First-principles data

Calculations on Na2AgF3 in Immm with PBEsol yield a mean electron effective mass of 0.53 electron masses.